DFT results

formula, space group, theory, result
NbTiCSi, "R3m, no. 160", PET-OMat-S (machine-learned potential), "unit cell volume (hexagonal axes, 12 atoms) 164.7 Å³; volume per atom 13.72 Å³"
Zn4S3Se, "P3m1, no. 156", PET-OMat-S+D3(BJ) (machine-learned potential), cell volume V 162.1 Å³; number of formula units Z 1; volume per atom 20.26 Å³
IrCu2, P-3m1, PBEsol, volume of the unit cell 37.42 Å³; number of atoms in the cell 3
copper cadmium germanium selenide, "Pmn2_1, no. 31", r²SCAN, volume of the unit cell 369.6 Å³; number of atoms in the cell 16
In2BNSb2, "Cm, no. 8", r²SCAN, unit cell volume (Z = 2) 264.5 Å³; volume per atom 22.04 Å³
NiW2Ta3, "P4/mmm, no. 123", r2SCAN+rVV10, cell volume V (Z = 1) 95.40 Å³; volume per atom 15.90 Å³
Ba2ZnAsSb, P21/m, r²SCAN, cell volume V 353.4 Å³; number of atoms in the cell 10
TiPtS2Se2, P-3m1, rev-vdW-DF2, unit cell volume (6 atoms) 123.0 Å³